DFT results

## Ta3Cr (P4/mmm)
OFR2 results
volume of the unit cell (4 atoms): 64.76 Å³

## AgInNI (C2)
PET-MAD-S 1.6 (machine-learned potential) results
conventional cell volume: 387.3 Å³
number of formula units Z: 4

## tetragonal HgSc2Se4 (P-42m)
mBEEF results
volume of the conventional unit cell: 214.6 Å³
number of atoms in the cell: 7

## Bi7Cu8TcO8Se8 (P4mm)
DFT-r2SCAN results
volume of the conventional unit cell: 550.7 Å³
number of atoms in the cell: 32

## HfZrNb$_{2}$Sn$_{2}$ (I4mm)
PET-OMat-S (machine-learned potential) results
cell volume: 255.7 Å³
number of formula units Z: 2
volume per atom: 21.31 Å³

## SrPb$_{4}$Se$_{4}$S (Immm)
GAM results
volume of the unit cell (20 atoms): 635.0 Å³
volume per atom: 31.75 Å³

## Li$_{2}$AgAsS$_{4}$ (I-42m)
r2SCAN+rVV10 results
unit cell volume (16 atoms): 327.4 Å³

## U$_{2}$Si (Pnma)
DFT-r2SCAN results
conventional cell volume (12 atoms): 243.6 Å³

## Li$_{2}$Mg$_{5}$B$_{4}$N$_{8}$ (I222)
DFT-r2SCAN results
unit cell volume (38 atoms): 524.8 Å³
volume per atom: 13.81 Å³

## ordered Cs$_{2.5}$K$_{0.5}$Au$_{2}$ (I4/m)
DFT-PBE results
unit-cell volume (20 atoms): 1132 Å³

## SiSn (P63/mmc)
GFN1-xTB (tight binding) results
remark: doubtful: it relaxed to a cell whose proportions differ from the given one's by over 8%
volume of the unit cell: 75.41 Å³
number of formula units Z: 2

## Zr$_{2}$Co (Pnma)
DFT-r2SCAN results
unit cell volume (Z = 4): 222.7 Å³

## ordered Cd$_{0.2}$Zn$_{0.8}$S (R3m)
DFT-PBEsol results
volume of the conventional unit cell (hexagonal axes): 608.1 Å³
number of atoms in the cell: 30
volume per atom: 20.27 Å³

## La2ZrPt3Ge4 (P-4m2)
DFT-r2SCAN results
conventional cell volume (Z = 1): 203.8 Å³
volume per atom: 20.38 Å³

## TiMo$_{2}$Al (F-43m)
DFT (LDA) results
conventional cell volume (Z = 4): 238.8 Å³

## BaBiO$_{3}$ (P-3)
DFT-r2SCAN results
unit cell volume: 391.6 Å³
number of atoms in the cell: 20

## TaWNi (Ima2)
MACE-MPA-0 (machine-learned potential) results
cell volume V (Z = 4): 178.2 Å³
volume per atom: 14.85 Å³

## ZrSn3S7Se (R3m)
DFT-PBEsol results
volume of the conventional unit cell (hexagonal axes, Z = 3): 848.9 Å³

## PdNi (P-3m1)
DFT-r2SCAN results
unit-cell volume (Z = 2): 52.21 Å³

## Lu$_{2}$GaAlO$_{6}$ (C2/m)
DFT-PBE results
conventional cell volume: 228.6 Å³
number of formula units Z: 2

## Tl3VS4 (I-43m)
HSE06+D3 results
cell volume: 408.0 Å³
number of formula units Z: 2

## rock-salt LiF
PBE0 results
conventional cell volume (Z = 4): 64.40 Å³
volume per atom: 8.050 Å³

## Cd$_{5}$S$_{2}$Se$_{3}$ (R3m)
rev-vdW-DF2 results
cell volume (hexagonal axes): 848.6 Å³
number of formula units Z: 3

## GeO2 (Fddd)
DFT-r2SCAN results
volume of the conventional unit cell: 249.3 Å³
number of atoms in the cell: 24

## NdAsS (Pnma)
DFT-r2SCAN results
volume of the conventional unit cell: 273.1 Å³
number of formula units Z: 4
volume per atom: 22.76 Å³

## LiAgSnSbAs (Pmm2)
PBE+D3 results
unit cell volume (5 atoms): 126.5 Å³
volume per atom: 25.30 Å³

## KInGe$_{2}$Cl$_{8}$ (P-1)
r2SCAN+rVV10 results
volume of the unit cell: 325.9 Å³
number of formula units Z: 1

## Ba$_{5}$SrS$_{2}$Se$_{4}$ (C2/m)
DFT-PBEsol results
cell volume (24 atoms): 795.0 Å³
volume per atom: 33.13 Å³

## HfZrN$_{2}$ (P4/mmm)
DFT-r2SCAN results
cell volume: 47.09 Å³
number of formula units Z: 1
volume per atom: 11.77 Å³

## BaZr(BO$_{3}$)$_{2}$ (R-3)
r2SCAN+rVV10 results
unit cell volume (hexagonal axes): 388.8 Å³
number of atoms in the cell: 30
volume per atom: 12.96 Å³

## Ni$_{6}$Ag$_{2}$Co$_{3}$CuSn$_{4}$ (Cm)
DFT-PBEsol results
volume of the unit cell: 428.5 Å³
number of atoms in the cell: 32

## FeB (Cmcm)
HSE12s results
remark: doubtful
unit-cell volume (Z = 4): 72.37 Å³